First-principles data

Compound & Space group & Theory & Result \\
\hline
Na7BiMg2HgTeO12 & C2 & r2SCAN & volume of the conventional unit cell 573.1 Å³; number of formula units Z 2; volume per atom 11.94 Å³ \\
RbTiF₄ & No. 129 & r2SCAN & volume of the conventional unit cell 378.7 Å³; number of formula units Z 4 \\
NaScSe$_{2}$ & P$\bar{3}$m1, no. 164 & BEEF-vdW & volume of the conventional unit cell 95.26 Å³; number of atoms in the cell 4 \\
KSr$_{2}$O$_{6}$I & R$\bar{3}$, no. 148 & SevenNet-l3i5+D3(BJ) (machine-learned potential) & volume of the conventional unit cell (hexagonal axes) 468.1 Å³; number of atoms in the cell 30 \\
Cu$_{3}$AgPO$_{2}$ & P1, no. 1 & r²SCAN+rVV10 & volume of the conventional unit cell 987.1 Å³; number of formula units Z 11 \\
Zr$_{3}$Nb$_{2}$Si$_{5}$ & Cmcm, no. 63 & r2SCAN & volume of the conventional unit cell (Z = 4) 666.0 Å³ \\
Ta$_{4}$NbGe$_{3}$ & I4/mcm, no. 140 & SevenNet-l3i5 (machine-learned potential) & volume of the conventional unit cell 540.1 Å³; number of atoms in the cell 32; volume per atom 16.88 Å³ \\
SrCdF$_{4}$ & P4/mmm, no. 123 & PW91 & volume of the conventional unit cell 90.34 Å³; number of formula units Z 1; volume per atom 15.06 Å³ \\
CdZnS2 & P-4m2 & PET-OMAD-S (machine-learned potential) & volume of the conventional unit cell 87.35 Å³; number of formula units Z 1; volume per atom 21.84 Å³ \\
lanthanum(III) sulfide & P$\bar{3}$m1, no. 164 & r²SCAN+D3(BJ) & volume of the conventional unit cell (Z = 1) 132.2 Å³ \\
rhombohedral perovskite potassium niobium oxide & - & PBEsol & volume of the conventional unit cell (hexagonal axes, 15 atoms) 192.3 Å³ \\
NbMo$_{2}$Pt$_{2}$Si$_{6}$ & Cm, no. 8 & r2SCAN & volume of the conventional unit cell 317.7 Å³; number of formula units Z 2; volume per atom 14.44 Å³ \\
Li2MnI4 & I-42m & r²SCAN+rVV10 & volume of the conventional unit cell (Z = 2) 490.0 Å³; volume per atom 35.00 Å³ \\
hawleyite (cadmium(II) sulfide) & - & r2SCAN & volume of the conventional unit cell 204.1 Å³; number of atoms in the cell 8 \\
Y$_{4}$Po$_{3}$Te & Pm$\bar{3}$m, no. 221 & PET-MAD-S 1.6 (machine-learned potential) & volume of the conventional unit cell 248.4 Å³; number of atoms in the cell 8 \\
In3B2As2Sb3 & Cm & PET-OMAD-S (machine-learned potential) & volume of the conventional unit cell 488.1 Å³; number of atoms in the cell 20 \\
Ta3Ir4Ti & P4/mmm & SOGGA & volume of the conventional unit cell (8 atoms) 122.0 Å³ \\
LiLaSnP$_{2}$ & Pmmm, no. 47 & PET-OMAD-S (machine-learned potential) & volume of the conventional unit cell 102.6 Å³; number of formula units Z 1 \\
platinum & - & PET-MAD-S 1.6 (machine-learned potential) & volume of the conventional unit cell 61.66 Å³; number of atoms in the cell 4 \\
B$_{5}$N$_{4}$Sb & I$\bar{4}$, no. 82 & r2SCAN & volume of the conventional unit cell (Z = 2) 160.5 Å³ \\
BaAg$_{2}$S$_{2}$ & I4/mmm, no. 139 & HSEsol & volume of the conventional unit cell 218.4 Å³; number of formula units Z 2 \\
4H diamond (carbon) & P6$_{3}$/mmc, no. 194 & WC & volume of the conventional unit cell (8 atoms) 45.27 Å³ \\
In$_{5}$PAs$_{2}$Sb$_{2}$ & R3m, no. 160 & SevenNet-0 (machine-learned potential) & volume of the conventional unit cell (hexagonal axes) 948.4 Å³; number of formula units Z 3 \\
Ge$_{2}$SbGaTe$_{5}$ & P3m1, no. 156 & LDA & volume of the conventional unit cell 243.3 Å³; number of atoms in the cell 9 \\
Rb$_{4}$HgF$_{6}$ & R$\bar{3}$c, no. 167 & r2SCAN & volume of the conventional unit cell (hexagonal axes) 1341 Å³; number of formula units Z 6; volume per atom 20.32 Å³ \\
MgAl4As4Se & R3m & PBEsol+D3(BJ) & volume of the conventional unit cell (hexagonal axes, Z = 3) 694.1 Å³ \\
ErPrCo₁₇ & No. 160 & PBE & volume of the conventional unit cell (hexagonal axes) 727.9 Å³; number of formula units Z 3 \\
GeSi$_{2}$S$_{6}$ & C2/c, no. 15 & r²SCAN+rVV10 & volume of the conventional unit cell (Z = 4) 799.2 Å³ \\
titanium trialuminide & Cmmm, no. 65 & PBEsol & volume of the conventional unit cell 127.2 Å³; number of formula units Z 2; volume per atom 15.90 Å³ \\
CdCl2-type cobalt dichloride & - & HSE06 & volume of the conventional unit cell (hexagonal axes, Z = 3) 220.1 Å³ \\
NiPdS$_{3}$ & P$\bar{1}$, no. 2 & r²SCAN+rVV10 & volume of the conventional unit cell 194.2 Å³; number of formula units Z 2 \\
AgLiTaNbO$_{6}$ & R3, no. 146 & PBE & volume of the conventional unit cell (hexagonal axes) 359.1 Å³; number of atoms in the cell 30 \\